First-principles data

Calculations on VRh₃ (110) (Pm3̄m) on a BaF₂ (111) (Fm3̄m) substrate with r²SCAN+rVV10 yield a shortest distance across of 1.92 Å and an interface dipole of 1.60 eV.
With DFT-r2SCAN, we obtain for Nb5Pt (Cmmm) a unscreened plasma energy of free electrons of 4.40 eV, a least unscreened plasma energy over polarisations of 4.07 eV, a lowest plasmon of 14.19 eV, a plasmonic quality −ε1/ε2 at 633 nm of 0.36, a sunlight absorbed by an opaque piece of 31 % and a daylight through a 10 nm film of 14 %.
With DFT-r2SCAN, we obtain for GeNi₂SiY₂ (P6̄m2, #187) a magnetic moment of 0.08 μB per atom.
With DFT-r2SCAN, we obtain for Ga₅Zr₃ (Cmcm, #63) a volume of 17.8 Å³ per atom.
Calculations on La3PdCu2In3 (P-62m) with DFT-r2SCAN yield an absorption of a small sphere in water (400 to 700 nm) of 17 μm²/μm³ and an absorption of a small sphere in water (700 to 1350 nm) of 5.1 μm²/μm³.
Calculations on Ag₃BaTe₃ (P6₃/m, #176) with r²SCAN+rVV10 yield a nearest neighbours (Ag–Te) of 2.80 Å and a nearest neighbours (Ag–Ba) of 3.60 Å.
Calculations on Bi₂IrO₆ (Pc, #7) (temp. 300 K) with DFT-r2SCAN yield a frequency below which heat is carried in 100 nm grains (50%) of 80 cm-1 and a frequency below which heat is carried in 100 nm grains (90%) of 418 cm-1.
With DFT-r2SCAN, we obtain for Ca₂Ge₃Ir₄Mg (P4̄m2, #115) a permittivity at 633 nm (ε1) of 2.1 and a permittivity at 633 nm (ε2) of 18.
Calculations on Cu(K) in CuKS₃Zr (Cmcm, #63) (in the growth environment that most promotes this defect) with r²SCAN with HSE06 band edges yield a formation energy with Fermi level at valence band top (charge 0) of 0.45 eV.
With DFT-r2SCAN, we obtain for AgIrMg₂ (Fm3̄m, #225) a wavelength (dip in reflectance) of 420 nm and a reflectance (dip in reflectance) of 50 %.
With MACE-MPA-0 (machine-learned potential), we obtain for Ga4B2PSb5 (P3m1) a lowest optical phonon at the zone centre (negative if imaginary) of 30.66 cm⁻¹.
Calculations on C₄H₄N₂NiO₁₀V₄ (Cmcm, #63) with r²SCAN+rVV10 yield a density of 3.04 g/cm³.
Calculations on MnSe₅Ta₂ (Cmcm, #63) with DFT-r2SCAN yield a mean spins with what they induce (Mn) of 3.16 μB.
With DFT-r2SCAN, we obtain for BiHf₂InPt₂ (I4̄2d, #122) a bulk modulus of 139 GPa.
With r²SCAN+rVV10, we obtain for Br₆PoRb₂ (I4/m, #87) a formation energy of -1.26 eV per atom.
With DFT-HSE06, we obtain for Sb(Zn) (next to 4 Te) in STe₄Zn₅ (Cm, #8) (1-in-25 replacement) a calculated widest gap near the Fermi level of 1.005 eV, a calculated gap between filled and empty levels of 1.005 eV, a net spin moment of the cell of 1 μB and a largest spin moment on one atom of 0.400 μB.
With r²SCAN+rVV10, we obtain for a (210)-oriented surface of pyrite-type MgTe₂ (terminated by half a layer of Te over half a layer of Mg, half a layer of Te and Te, from the bulk band edges) a surface electron affinity of 4.01 eV.
With DFT-r2SCAN, we obtain for Sc₄SeTe₃ (Cmmm, #65) a width of hyperbolic range of 0.00 eV and a mean interband ε2 from 800 to 2500 nm of 21.
Calculations on LaTiSbO6 (P312) with DFT-r2SCAN yield a nearest neighbours (Ti–O) of 1.97 Å, a nearest neighbours (Sb–O) of 1.98 Å and a nearest neighbours (La–O) of 2.46 Å.
With r²SCAN+rVV10, we obtain for CuLiNpTe₃ (Pmma, #51) an energy above hull of 64 meV/atom, a cohesive energy of 3.88 eV/atom and a density of 6.86 g/cm³.
With DFT-PBEsol, we obtain for Pt(Ni)⁰ (14-fold site) in Al₅Ni₂Pt₂Ru (P4mm, #99) (simulation box of 40 atoms) a density of states within about 0.4 eV of the Fermi level of 0.380 states/eV per atom.
Calculations on Ca₆O₈Ru (Fm3̄m, #225) with DFT-r2SCAN yield a shear modulus of 71 GPa and a Young's modulus of 176 GPa.
Calculations on Co₄Cr₃Si (I4/mmm, #139) with PET-OMat-S (machine-learned potential) yield a shear modulus (Hill average) of 111.6 GPa, a Young's modulus (Hill average) of 283.4 GPa, an elastic constant C11 of 375.1 GPa, an elastic constant C12 of 72.77 GPa, an elastic constant C13 of 158.9 GPa and an elastic constant C33 of 316.5 GPa.
With r²SCAN+U+rVV10, we obtain for Rb2KCrI6 (R-3) a field gradient Vzz (I) of 38.9 ×10²¹ V/m², a field gradient's asymmetry (I) of 0.08, a quadrupole coupling size (I) of 648 MHz and a highest NQR line (I) of 194 MHz.
With r²SCAN+rVV10, we obtain for AgCl₈Ga₂Rb (P3̄, #147) an electrons per atom (filled shells, Ga 4p) of 1.5, an electrons per atom (filled shells, Cl 3p) of 5.4 and a band centre from the valence band top (filled shells, Cl 3p) of -2.42 eV.
With r²SCAN+rVV10, we obtain for PbO (Imm2) an energy above hull of 109 meV/atom, a cohesive energy of 4.14 eV/atom, a density of 9.68 g/cm³ and a formation energy with spin-orbit coupling of -1.045 eV/atom. In experiments on PbO (phase not stated), the cohesive energy is 661.5 kJ/mol (298 K), the density is 9.5 g/cm³ (given as specific gravity) and the formation enthalpy is -217.32 kJ/mol (298.15 K).
Calculations on the (102) surface of CaSm2FeS5 (I4/mcm) with DFT-r2SCAN yield a surface energy of 0.48 J/m².
With DFT-r2SCAN, we obtain for a (110)-oriented surface of tetragonal double perovskite Ba₂O₆TaY a surface energy of 1.13 J/m².
With DFT-r2SCAN, we obtain for MgSiO3 (Pbca) a rms displacement along one axis at 298 K (Mg) of 0.074 Å, a rms displacement along one axis at 298 K (Si) of 0.059 Å and a rms displacement along one axis at 298 K (O) of 0.074 Å.
With DFT-r2SCAN, we obtain for AmO₈P₂Ra (C2/c, #15) a hole mass (at 4° from c) of 5.9 m_e and a hole mass (at 4° from the normal to the bc plane) of 34 m_e.
With PET-MAD-S 1.6 (machine-learned potential), we obtain for CuPtTi (P4/nmm, #129) a bulk modulus of 147 GPa.
Calculations on Mg₂O₇V₂ (P1̄, #2) (biaxially strained by +3% in the (001) plane) with DFT-HSE06 yield a calculated smallest direct gap of 4.435 eV, a hole mass (harmonic mean over directions) of 2.341 m_e, an energy relative to the unstrained cell of 8.774 meV/atom and a mean in-plane stress, positive in tension of 3.715 GPa.